1. NbMo2 (Fmmm): r2SCAN meta-GGA conventional cell volume (12 atoms) 196.1 Å³
2. Rh (P6_3/mmc): vdW-DF-cx conventional cell volume 54.86 Å³, number of atoms in the cell 4
3. AuInO2 (P4mm): rev-vdW-DF2 conventional cell volume 56.45 Å³, number of formula units Z 1
4. CsRbGa2S4 (C2): PET-OMat-S (machine-learned potential) conventional cell volume 509.6 Å³, number of formula units Z 2, volume per atom 31.85 Å³
5. La3Ga5O12 (Pm): HSE06 hybrid DFT conventional cell volume 236.2 Å³, number of formula units Z 1, volume per atom 11.81 Å³
6. ScGaN2 (P3m1): PET-OMat-S+D3(BJ) (machine-learned potential) conventional cell volume 51.70 Å³, number of formula units Z 1
7. Ca2Mn4As3P (P-3m1): r²SCAN+rVV10 conventional cell volume 415.0 Å³, number of formula units Z 2
8. PdCuIr4 (P4/mmm): MACE-MPA-0 (machine-learned potential) conventional cell volume (6 atoms) 101.5 Å³, volume per atom 16.91 Å³
9. L12 Ag3Au (Pm-3m): GGA-PBEsol conventional cell volume 66.67 Å³, number of atoms in the cell 4
10. Ba3B2N4 (P2_12_12_1): HSE06 hybrid DFT conventional cell volume (Z = 4) 693.7 Å³, volume per atom 19.27 Å³
11. CrCdInF6 (P312): GGA-PBEsol conventional cell volume (Z = 1) 152.4 Å³
12. MgHg2 (I4/mmm): r2SCAN meta-GGA conventional cell volume (6 atoms) 130.3 Å³, volume per atom 21.72 Å³
13. Ti2SiC MAX phase: r2SCAN meta-GGA conventional cell volume (8 atoms) 102.9 Å³, volume per atom 12.86 Å³
14. Au4Cu (I4/mmm): DFT-LDA conventional cell volume (Z = 2) 156.4 Å³
15. LuMn2Ge2 (I4/mmm): r2SCAN meta-GGA conventional cell volume 172.5 Å³, number of formula units Z 2, volume per atom 17.25 Å³
16. Fe2BP3O12 (P6_3/m): GGA-PBE conventional cell volume (Z = 2) 433.4 Å³
17. YTa3N6 (P2_12_12_1): r2SCAN meta-GGA conventional cell volume 980.0 Å³, number of atoms in the cell 80
18. orthorhombic CaTiO3: MACE-MPA-0 (machine-learned potential) conventional cell volume 229.1 Å³, number of formula units Z 4
19. B2 MgAu: PET-MAD-S 1.6 (machine-learned potential) conventional cell volume 35.24 Å³, number of atoms in the cell 2
20. ordered Zn0.75Hg0.25Te (R3m): MACE-MPA-0 (machine-learned potential) conventional cell volume (hexagonal axes) 756.7 Å³, number of atoms in the cell 24, volume per atom 31.53 Å³
21. Ti2WAl2 (C2/m): HSE06 hybrid DFT conventional cell volume 159.1 Å³, number of formula units Z 2
22. Ta3Cu3N (Fd-3m): r2SCAN meta-GGA conventional cell volume (Z = 16) 1482 Å³
23. Sn3Sb (P4/mmm): r²SCAN+rVV10 conventional cell volume 113.2 Å³, number of formula units Z 1
24. LaCoSn6 (P4/mmm): PET-OMat-S (machine-learned potential) conventional cell volume 215.0 Å³, number of atoms in the cell 8, volume per atom 26.88 Å³
25. zinc-blende MgTe: r²SCAN+rVV10 conventional cell volume (Z = 4) 267.3 Å³
26. KN3 (P4/mmm): SCAN conventional cell volume (Z = 1) 67.57 Å³
27. MgSb2I2 (R3m): HSE06+D3 conventional cell volume (hexagonal axes, 30 atoms) 979.2 Å³
28. GaAl3PN2As (Pm): r²SCAN+D3(BJ) conventional cell volume (8 atoms) 121.4 Å³, volume per atom 15.17 Å³
29. In4NAs2Sb (P-4m2): r2SCAN meta-GGA conventional cell volume 208.5 Å³, number of atoms in the cell 8
30. TaMoCo6 (I4mm): GGA-PBEsol conventional cell volume 181.6 Å³, number of formula units Z 2
31. TiP4 (C2/c): GGA-PBEsol conventional cell volume 332.8 Å³, number of formula units Z 4
32. CsFeO2 (Pbca): r²SCAN+U conventional cell volume 1184 Å³, number of formula units Z 16, volume per atom 18.50 Å³